## Cu(C3H4O3N)2·2H2O [P-1]
r2SCAN+rVV10 results
single-crystal elastic constant C24: 3.5 GPa
single-crystal elastic constant C25: -0.7 GPa
single-crystal elastic constant C26: 8.5 GPa
single-crystal elastic constant C34: 6.9 GPa
single-crystal elastic constant C35: 0.8 GPa
single-crystal elastic constant C36: 2.0 GPa

## Ti1 W1 [P21/m, No. 11]
DFT (r2SCAN) results
single-crystal elastic constant C46: -1.2 GPa

## Ni2 Pt7 [P-31m, No. 162]
DFT (r2SCAN) results
single-crystal elastic constant C11: 381 GPa
single-crystal elastic constant C12: 190 GPa
single-crystal elastic constant C13: 175 GPa
single-crystal elastic constant C33: 377 GPa
single-crystal elastic constant C44: 76.1 GPa
single-crystal elastic constant C15: 20.5 GPa

## orthorhombic Nd2NiO4 [Cmce, No. 64]
r2SCAN+U results
single-crystal elastic constant C44: 73.4 GPa
single-crystal elastic constant C55: 107 GPa
single-crystal elastic constant C66: 68.0 GPa